Simulation summary

[the study of doping limits (r2SCAN, against HSE06's band edges)] TmBiO3 (thulium bismuth oxide) (space group R3c): p-type doping limit relative to the valence band maximum = 1.29 eV
[r2SCAN+rVV10] Hf20.9Si7.9Al5.5O65.8 glass (remark: a learned potential made the glass): density (d) = 7.014 g/cc, Young's modulus = 131.351 GPa, mean cation coordination number = 5.495, bond length (mean) = 1.983 Å, formation energy = -3.466 eV/atom
[r2SCAN+rVV10] TlIn2Ga3I6 (thallium indium gallium iodide) (space group C2/m): avg. Bader vol. (Tl) = 33.0 Å³, avg. Bader vol. (In) = 31.7 Å³, avg. Bader vol. (Ga) = 24.6 Å³, avg. Bader vol. (I) = 46.7 Å³
[r2SCAN meta-GGA] K2SiN2 (space group Ibam): magnetic moment per atom = 0.00 μB per atom
[r2SCAN+rVV10] MoSe4Cl (space group P-1): main component V_zz of the EFG tensor at Mo = 2.43 ×10²¹ V/m², η of the EFG at Mo = 0.78, unsigned quadrupole coupling constant (QCC) of Mo = 1.29 MHz, highest pure quadrupole resonance frequency of molybdenum = 0.355 MHz, main component V_zz of the EFG tensor at Cl = 14.1 ×10²¹ V/m², η of the EFG at Cl = 0.26
[r2SCAN meta-GGA] Li3YSe3 (space group R-3): atomic volume = 22.1 Å^3/atom
[r2SCAN+rVV10 with HSE06 band edges] hexagonal BN (0001)/HgCdTe2 (001) [zincblende (100)] junction: hole barrier from BN into HgCdTe2 = -2.10 eV, electron barrier from HgCdTe2 into BN = 2.98 eV
[r2SCAN+rVV10] Cs2MnVS4 (cesium manganese vanadium sulfide) (space group Fddd): magnetic moment per atom = 0.50 μB per atom
[r2SCAN meta-GGA] CaLa2GaO (calcium lanthanum gallium oxide) (space group P4/mmm): Ca 3d partial density of states at the Fermi level per eV per Ca atom = 0.41, La 5d partial density of states at the Fermi level per eV per La atom = 0.78, La 4f partial density of states at the Fermi level per eV per La atom = 0.085, Ga 4s partial density of states at the Fermi level per eV per Ga atom = 0.002, Ga 4p partial density of states at the Fermi level per eV per Ga atom = 0.084, O 2p partial density of states at the Fermi level per eV per O atom = 0.027
[GGA-PBEsol] VMoAlGe3 (vanadium molybdenum aluminum germanide) (space group Cm): electronic density of states near the Fermi level (within about 0.4 eV) = 0.523 states/eV per atom
[r2SCAN+rVV10] La6Sb3AsSe2 (space group C2/m), 121Sb Mössbauer spectrum: average isomer shift relative to InSb = 1.14 mm/s
[r2SCAN+U] dwornikite (NiSO4·H2O) (remark: without LO-TO splitting): maximum zone-center phonon frequency (no LO-TO splitting) = 3254 1/cm